Calculated properties

Compound, Symmetry, Theory, Mean E_vac for a set of vacancies [eV]
titanium vanadium germanide (Ti₃V₂Ge₃), P6₃/mcm, r2SCAN meta-GGA, 2.37
Zr-Cu-Zn-Al compound Zr₂CuZn₂Al, C2/m, r2SCAN meta-GGA, 1.90